First-principles data

We ran r²SCAN on orthorhombic CaGe2O5 and found that its net moment is 0.00 μB per formula unit.
We ran r²SCAN on CaTe2O5 (space group P21/c, no. 14) and found that its net moment is 0.00 μB per formula unit.
We ran rev-vdW-DF2 on NaHgF3 (space group R3c, no. 161) and found that its net moment is 0.00 μB per formula unit.
We ran r²SCAN on TcFe8 (space group Fmmm, no. 69) and found that its net moment is 0.00 μB per formula unit.
We ran r2SCAN+rVV10 on Cs2NaInSb2 (space group Ibam, no. 72) and found that its net moment is 0.00 μB per formula unit.
When HfCoCuIn (space group F-43m, no. 216) is calculated with r²SCAN, the net moment is 0.00 μB per formula unit.
We ran PBEsol on ScTaGeH (space group I4/mmm, no. 139) and found that its net moment is 0.00 μB per formula unit.
When CuIn3Si2 (space group P-3m1, no. 164) is calculated with r²SCAN, the net moment is 0.00 μB per formula unit.
We ran r²SCAN on Ba8Si6Bi (space group Pbcn) and found that its net moment is 0.98 μB per formula unit.
We ran r2SCAN+U on BaFeO2 (space group Cmcm, no. 63) and found that its net moment is 0.00 μB per formula unit.
We ran r2SCAN+rVV10 on TiF4 (space group Fdd2) and found that its net moment is 0.00 μB per formula unit.
We ran r²SCAN on BaMoO3 (space group P63/mmc, no. 194) (remark: the magnetic order is undecided) and found that its net moment is 0.00 μB per formula unit.
When Na3YCu2Se4 (space group P21/m, no. 11) is calculated with HSE06, the net moment is 0.00 μB per formula unit.
When HfIr2Sn2Sb (space group P-4m2) is calculated with r²SCAN, the net moment is 0.00 μB per formula unit.
We ran PBEsol on Fe2Co3Pd4 (space group C2/m) (remark: another spin order may be lower) and found that its net moment is 12.43 μB per formula unit.
We ran r2SCAN+rVV10 on CdZnIn4Se4S4 (space group F-43m, no. 216) and found that its net moment is 0.00 μB per formula unit.
When ZrTi4Te8 (space group R-3m, no. 166) is calculated with r2SCAN+rVV10, the net moment is 2.85 μB per formula unit.
We ran mBJ on LiFeS2O8 (space group C2/m, no. 12) (remark: another spin order may be lower) and found that its net moment is 5.00 μB per formula unit.
We ran r²SCAN on LiPt4Ga8 (space group Pm-3m, no. 221) and found that its net moment is 0.00 μB per formula unit.
We ran HISS on Mg4NiO5 (space group C2/m, no. 12) and found that its net moment is 2.0 μB per formula unit.
We ran r2SCAN+rVV10 on Cs3Ag2SnAs3 (space group P-62m) and found that its net moment is 0.00 μB per formula unit.
When NdNOF4 (space group P21/m, no. 11) is calculated with r2SCAN+rVV10 (remark: 4f moments left out), the net moment is 0.00 μB per formula unit.
We ran r2SCAN+rVV10 on ScWAs3 (space group I4/mmm, no. 139) and found that its net moment is 0.00 μB per formula unit.
We ran r²SCAN on U4ReOsAl6 (space group P-3m1, no. 164) (remark: doubtful: the cells may differ in a second way, such as a distortion that only some of them made, so their differences needn't come from the stated change; another spin order may be lower) and found that its net moment is 10.17 μB per formula unit.
We ran PBEsol on BaGd2PdO5 (space group P4/mbm, no. 127) (remark: other calculations of this phase find no net moment) and found that its net moment is 14.00 μB per formula unit.
We ran r2SCAN+rVV10 on InGeTe3 (space group R-3) and found that its net moment is 0.00 μB per formula unit.
We ran r2SCAN+rVV10 on Pb2ReO4F3 (space group P1) and found that its net moment is 0.00 μB per formula unit.
We ran r²SCAN on Au2RuMoO6 (space group P3, no. 143) (remark: the magnetic order is undecided) and found that its net moment is 0.77 μB per formula unit.
When Mg14MnIn (space group P-6m2, no. 187) is calculated with r²SCAN, the net moment is 3.97 μB per formula unit.
We ran r²SCAN on TiBiAl2O6 (space group P4/mmm) (remark: another spin order may be lower) and found that its net moment is 1.0 μB per formula unit.
When BaCr2O4 (space group Pmmn, no. 59) is calculated with r²SCAN, the net moment is 0.00 μB per formula unit.
When LuScAl6 (space group Fm-3m, no. 225) is calculated with r²SCAN, the net moment is 0.00 μB per formula unit.